Computed values

compound & symmetry & system & functional & remark & result \\
\hline
Mg$_{3}$Se$_{2}$S & No. 9 & interstitial S & HSE & - & ε(−2/0) − E$_{v}$ 3.04 eV; E$_{c}$ − ε(−2/0) 0.81 eV \\
Ag$_{3}$BiO$_{3}$ & No. 80 & missing O atom, Wyckoff site 8b, x = 0.04, y = 0.91, z = 0.66 & DD-RSH-CAM & - & ε(+1/+2) − E$_{v}$ 1.22 eV; E$_{c}$ − ε(+1/+2) 1.76 eV; ε(0/+1) − E$_{v}$ 1.25 eV; E$_{c}$ − ε(0/+1) 1.72 eV \\
beta-AgAlO$_{2}$ & - & Sr on the Ag site & HSE & - & ε(0/+1) − E$_{v}$ 2.32 eV; E$_{c}$ − ε(0/+1) 0.07 eV \\
Mg$_{2}$HgTe$_{3}$ & No. 9 & interstitial H & HSE & - & ε(−1/+1) − E$_{v}$ 1.27 eV; E$_{c}$ − ε(−1/+1) 0.80 eV \\
cubic ZnIn2S4 & Fd-3m & In vacancy & r2SCAN with HSE06 band edges & further charges may be stable & ε(+2/+3) − E$_{v}$ 0.49 eV; E$_{c}$ − ε(+2/+3) 1.87 eV; ε(+1/+2) − E$_{v}$ 0.67 eV; E$_{c}$ − ε(+1/+2) 1.69 eV; ε(−1/+1) − E$_{v}$ 1.27 eV; E$_{c}$ − ε(−1/+1) 1.08 eV \\
beta-Si3N4 & P63/m & P on Si's site next to a vacancy of N & r²SCAN & P_Si–v_N can rearrange into a lower defect & ε(0/+2) − E$_{v}$ 1.13 eV; ε(−3/0) − E$_{v}$ 3.49 eV \\
tetragonal SrTiO$_{3}$ & No. 140 & interstitial Sr & r2SCAN with HSE06 band edges & By its imaginary polar vibration the perfect crystal would distort at 0 K, and these numbers are for the undistorted form & ε(+1/+2) − E$_{v}$ 3.38 eV; E$_{c}$ − ε(+1/+2) 0.00 eV; ε(0/+1) − E$_{v}$ 3.38 eV; E$_{c}$ − ε(0/+1) 0.00 eV \\
LaTa3O9 & Pnma & Mn on Ta's site, site 4a at 0 0 0 & r2SCAN with HSE06 band edges & further charges may be stable & ε(−1/0) − E$_{v}$ 0.60 eV; E$_{c}$ − ε(−1/0) 3.69 eV; ε(−2/−1) − E$_{v}$ 2.76 eV; E$_{c}$ − ε(−2/−1) 1.54 eV; ε(−3/−2) − E$_{v}$ 3.59 eV; E$_{c}$ − ε(−3/−2) 0.70 eV \\
C & No. 227 & defect pair of substitutional Al and interstitial C & r²SCAN & Al_C–C_i(+2) has rearranged away from the named sites & ε(0/+2) − E$_{v}$ 0.79 eV \\
NaPrO$_{2}$ & No. 141 & missing Pr atom & r2SCAN with HSE06 band edges & 4f levels left out & ε(−3/−2) − E$_{v}$ 1.98 eV; E$_{c}$ − ε(−3/−2) 2.76 eV \\
CuHgSeBr & Pmma & Mg on Cu's site & HSE & - & ε(−1/+1) − E$_{v}$ 1.64 eV; E$_{c}$ − ε(−1/+1) 0.18 eV \\
SrBiO$_{2}$Br & No. 63 & antisite Sr on the Bi sublattice & r2SCAN with HSE06 band edges & further charges may be stable & ε(−1/0) − E$_{v}$ 1.08 eV; E$_{c}$ − ε(−1/0) 3.18 eV \\
CdZnTe$_{2}$ & No. 156 & In on the Cd site & r2SCAN+rVV10 with HSE06 band edges & - & ε(−1/+1) − E$_{v}$ 1.55 eV; E$_{c}$ − ε(−1/+1) 0.14 eV \\
Y$_{4}$C$_{7}$ & No. 14 & missing C atom, Wyck. 2a, frac. coords. 0 0 0 & r2SCAN with HSE06 band edges & - & ε(+2/+3) − E$_{v}$ 0.03 eV; E$_{c}$ − ε(+2/+3) 0.27 eV; ε(+1/+2) − E$_{v}$ 0.29 eV; E$_{c}$ − ε(+1/+2) 0.01 eV; ε(0/+1) − E$_{v}$ 0.30 eV; E$_{c}$ − ε(0/+1) 0.00 eV \\
α-quartz SiO2 & P3221 & S on O's site next to interstitial O & HSE & - & ε(0/+1) − E$_{v}$ 2.37 eV; E$_{c}$ − ε(0/+1) 5.42 eV; ε(−2/0) − E$_{v}$ 5.24 eV; E$_{c}$ − ε(−2/0) 2.54 eV \\
GaN & - & defect pair of C on the N site and Li on the Ga site & r²SCAN & C_N–Li_Ga(+5) can rearrange into a lower defect; C_N–Li_Ga(+5) may not be converged; C_N–Li_Ga(+3) can rearrange into a lower defect; C_N–Li_Ga can rearrange into a lower defect & ε(+3/+5) − E$_{v}$ -0.50 eV \\
Ag$_{2}$ZnSiS$_{4}$ & No. 7 & N on the S site, Wyck. 2a, frac. coords. 0.61 0.13 0.01 & DD-RSH-CAM & - & ε(+1/+2) − E$_{v}$ 0.21 eV; E$_{c}$ − ε(+1/+2) 3.33 eV; ε(0/+1) − E$_{v}$ 0.60 eV; E$_{c}$ − ε(0/+1) 2.94 eV; ε(−1/0) − E$_{v}$ 0.67 eV; E$_{c}$ − ε(−1/0) 2.87 eV \\
RbDyS$_{2}$ & No. 166 & antisite Rb on the Dy sublattice & DD-RSH-CAM & 4f levels left out & ε(−1/0) − E$_{v}$ 0.59 eV; E$_{c}$ − ε(−1/0) 3.35 eV; ε(−2/−1) − E$_{v}$ 1.06 eV; E$_{c}$ − ε(−2/−1) 2.89 eV \\
delafossite AgInO$_{2}$ & - & antisite Ag on the In sublattice & r2SCAN with HSE06 band edges & - & ε(+1/+2) − E$_{v}$ 0.07 eV; E$_{c}$ − ε(+1/+2) 1.55 eV; ε(0/+1) − E$_{v}$ 0.48 eV; E$_{c}$ − ε(0/+1) 1.13 eV; ε(−1/0) − E$_{v}$ 1.34 eV; E$_{c}$ − ε(−1/0) 0.27 eV \\
GeAs$_{4}$Se$_{7}$ & No. 164 & missing Se atom, Wyckoff 2d, x = 1/3, y = 2/3, z = 0.65 & DD-RSH-CAM & further charges may be stable & ε(0/+2) − E$_{v}$ 0.07 eV; E$_{c}$ − ε(0/+2) 0.53 eV \\
3R-CuAlO$_{2}$ & - & interstitial Al & HSE & further charges may be stable & ε(+2/+3) − E$_{v}$ 0.49 eV; E$_{c}$ − ε(+2/+3) 3.00 eV; ε(+1/+2) − E$_{v}$ 1.54 eV; E$_{c}$ − ε(+1/+2) 1.95 eV \\
Cu2Al2Se3S & C2 & N on Se's site, site 4c at 0.25 0.73 0.75 & DD-RSH-CAM & further charges may be stable & ε(−1/0) − E$_{v}$ 1.20 eV; E$_{c}$ − ε(−1/0) 2.01 eV \\
HgBeS$_{2}$ & No. 33 & antisite S on the Hg sublattice & HSE & further charges may be stable & ε(+1/+2) − E$_{v}$ 0.12 eV; E$_{c}$ − ε(+1/+2) 2.45 eV; ε(0/+1) − E$_{v}$ 0.65 eV; E$_{c}$ − ε(0/+1) 1.93 eV; ε(−2/0) − E$_{v}$ 1.71 eV; E$_{c}$ − ε(−2/0) 0.86 eV \\
BiSb3Se6 & P21/m & Se vacancy, site 2e at 0.59 0.25 0.91 & DD-RSH-CAM & further charges may be stable & ε(0/+2) − E$_{v}$ 0.69 eV; E$_{c}$ − ε(0/+2) 0.07 eV \\